{"formula": "ZrSi5N8", "sg": "I-4", "xc": "PET-MAD-S 1.6 (machine-learned potential)", "volume of the conventional unit cell [Å³]": 294.2, "number of formula units Z": 2}
{"formula": "indium nitride (In₂N)", "sg": "R3̄m, No. 166", "xc": "r2SCAN+D3(BJ)", "volume of the conventional unit cell (hexagonal axes) [Å³]": 306.4, "number of formula units Z": 6}
{"formula": "cadmium zinc selenide (Cd₄ZnSe₅)", "sg": "R3̄m, No. 166", "xc": "DFT (r2SCAN)", "volume of the conventional unit cell (hexagonal axes) [Å³]": 665.3, "number of formula units Z": 3}
{"formula": "CoNi7", "sg": "P-6m2", "xc": "DFT (r2SCAN)", "volume of the conventional unit cell [Å³]": 84.40, "number of formula units Z": 1}
{"formula": "lead hafnium oxide (PbHfO₃)", "sg": "I4/m, No. 87", "xc": "PET-OMat-S (machine-learned potential)", "volume of the conventional unit cell (Z = 8) [Å³]": 709.7, "volume per atom [Å³]": 17.74}
{"formula": "intermetallic HfMnFe₄", "sg": "F4̄3m, No. 216", "xc": "DFT (r2SCAN)", "volume of the conventional unit cell [Å³]": 320.2, "number of formula units Z": 4}
{"formula": "purple plague (AuAl₂)", "xc": "DFT-PBE", "volume of the conventional unit cell (Z = 4) [Å³]": 222.2}
{"formula": "Ga₂SeTe₂", "sg": "R3m, No. 160", "xc": "r2SCAN+rVV10", "volume of the conventional unit cell (hexagonal axes) [Å³]": 766.8, "number of atoms in the cell": 30}
{"formula": "Al4As3Sb", "sg": "Pmm2", "xc": "DFT (LDA)", "volume of the conventional unit cell [Å³]": 190.1, "number of atoms in the cell": 8, "volume per atom [Å³]": 23.77}
{"formula": "intermetallic FeIr₈", "sg": "I4/mmm, No. 139", "xc": "MACE-MPA-0 (machine-learned potential)", "volume of the conventional unit cell [Å³]": 255.6, "number of formula units Z": 2}
{"formula": "Cu2PbNP", "sg": "P4/mmm", "xc": "PET-OMat-S (machine-learned potential)", "volume of the conventional unit cell (5 atoms) [Å³]": 82.10}
{"formula": "lithium oxide (Li₂O)", "sg": "Pn3̄m, No. 224", "xc": "DFT (LDA)", "volume of the conventional unit cell [Å³]": 70.44, "number of formula units Z": 2}
{"formula": "nickel palladium selenide (Ni₃PdSe₂)", "sg": "Pmma, No. 51", "xc": "DFT (r2SCAN)", "volume of the conventional unit cell [Å³]": 170.5, "number of atoms in the cell": 12}
{"formula": "zirconium tungsten nitride (Zr₂WN₄)", "sg": "C2/m, No. 12", "xc": "DFT (r2SCAN)", "volume of the conventional unit cell [Å³]": 171.6, "number of formula units Z": 2}
{"formula": "Cr2VO5", "sg": "P-1", "xc": "PBE+U", "volume of the conventional unit cell (16 atoms) [Å³]": 165.4}
{"formula": "PtCuAl2", "sg": "P21", "xc": "DFT-PBEsol", "volume of the conventional unit cell (8 atoms) [Å³]": 111.7, "volume per atom [Å³]": 13.96}
{"formula": "LiZnCdGaSe₄", "sg": "I4̄, No. 82", "xc": "PBEsol+U", "volume of the conventional unit cell [Å³]": 381.1, "number of atoms in the cell": 16}
{"formula": "VCuAl2", "sg": "P4/mmm", "xc": "DFT (LDA)", "volume of the conventional unit cell (4 atoms) [Å³]": 51.57, "volume per atom [Å³]": 12.89}
{"formula": "inverse spinel MgGa2O4", "sg": "Imma", "xc": "MACE-MPA-0 (machine-learned potential)", "volume of the conventional unit cell [Å³]": 294.0, "number of atoms in the cell": 28, "volume per atom [Å³]": 10.50}
{"formula": "Y2SeS", "sg": "R3m", "xc": "DFT (r2SCAN)", "volume of the conventional unit cell (hexagonal axes, 12 atoms) [Å³]": 272.8}
{"formula": "SiTe", "sg": "P6₃mc, No. 186", "xc": "r2SCAN+rVV10", "volume of the conventional unit cell (Z = 2) [Å³]": 124.2, "volume per atom [Å³]": 31.05}
{"formula": "KNi(N2HS2)(CN)2", "sg": "P21/c", "xc": "r2SCAN+rVV10", "volume of the conventional unit cell (44 atoms) [Å³]": 744.5}
{"formula": "ordered Mg₀.₅Zn₀.₅S", "sg": "R3m, No. 160", "xc": "PET-OMAD-S (machine-learned potential)", "volume of the conventional unit cell (hexagonal axes, 12 atoms) [Å³]": 250.1, "volume per atom [Å³]": 20.84}
{"formula": "Cs₂SiSe₃", "sg": "C2/m, No. 12", "xc": "DFT-PBEsol", "volume of the conventional unit cell (Z = 4) [Å³]": 867.6, "volume per atom [Å³]": 36.15}